Simulation summary

With DFT (r2SCAN), we obtain for Cr4Ni15Zn intermetallic (P4/mmm) a mean Cr Bader volume of 9.7 Å³, a mean Ni Bader volume of 11.4 Å³ and a mean Zn Bader volume of 10.4 Å³.